DFT results

HSE gives Te_As–V_Ga in CuAu-type InGaAs2 (ordered alloy structure) (remark: v_Ga can rearrange into a lower defect) a binding energy (Fermi energy at the valence band edge, positive if bound) of 0.74 eV, a binding energy (Fermi energy at mid-gap, positive if bound) of 1.05 eV, a binding energy (Fermi energy at the conduction band edge, positive if bound) of 1.28 eV and a binding energy (neutral defects, positive if bound) of 1.37 eV.